Simulation summary

monoclinic LaBO$_{3}$ by r2SCAN -> energy above the hull (EAH) 16 meV atom⁻¹, energy of cohesion 7.06 eV/atom, ρ 5.11 g/cc [experiment: density 5.06 g/cm³ (high-temperature monoclinic, directly measured density)]
CaAgBi (P63mc) by r2SCAN+rVV10 -> principal EFG component V$_{zz}$ at the Bi site 2.91 ×10²¹ V/m², Bi quadrupolar asymmetry parameter η$_{Q}$ 0.00, Bi quadrupolar coupling magnitude 29.7 MHz, highest NQR transition frequency for Bi 4.96 MHz
Nb$_{2}$Ta$_{4}$C$_{3}$ (P3m1, No. 156), neutral vacancy on the Nb sublattice (VNb) (site 2 of 2), 36 atoms per supercell by HISS -> near-Fermi-level density of states (DOS, window half-width ≈ 0.4 eV) 0.226 states/eV per atom
VAs (Cmcm, No. 63) by r2SCAN -> occupation n_3d per V atom 3.9, V 3d-band center vs. E$_{F}$ (occupied states) -1.93 eV, occupation n_4s per As atom 1.6, As 4s-band center vs. E$_{F}$ (occupied states) -11.46 eV, occupation n_4p per As atom 3.8, As 4p-band center vs. E$_{F}$ (occupied states) -3.60 eV
CsNiPaS3 (P21/m) by r2SCAN+rVV10 -> shortest Ni–S bond length 2.26 Å, shortest Pa–S bond length 2.55 Å, shortest Cs–S bond length 3.41 Å
amorphous Al$_{24.9}$P$_{8.4}$K$_{3.1}$Ca$_{1.9}$O$_{61.8}$ by r2SCAN (remark: a learned potential made the glass) -> static relative permittivity 7.279
CeCs$_{2}$Br$_{5}$ (Pnma, No. 62) by r2SCAN+U -> energy above the hull (EAH) 0.0 meV atom⁻¹, ρ 4.29 g/cc
Heusler MnNi$_{2}$Sb, (110) surface plane, terminated by MnNi2Sb over MnNi2Sb by r2SCAN -> outward displacement of the outermost Mn atoms relative to the slab centre 0.04 Å, outward displacement of the outermost Sb atoms relative to the slab centre 0.22 Å, outward displacement of the outermost Ni atoms relative to the slab centre -0.21 Å